Simulation summary

* zinc-blende GaAs [F-43m]: DFT-PBEsol mean linear expansion coefficient α at 300 K 6.057 ppm/K, Grüneisen parameter at 300 K 0.743, heat capacity Cp at 300 K 46.68 J/(mol K), S_298.15 66.20 J/(mol K) [experiment: linear thermal expansion coefficient 5.7 10⁻⁶/K (zincblende), Grüneisen parameter 0.75 (high-temperature value, thermal expansion), heat capacity 50.6 J/(mol K) (zincblende, 300 K), standard entropy 15.34 cal/(mol K) (single crystal, 298 K)]